First-principles data

When RbSe2Br6 [C2/c] is calculated with r2SCAN+rVV10, the E_above_hull is 117 meV/atom, the cohesive energy (E_coh) is 2.16 eV/atom and the D_calc is 3.55 g/cc.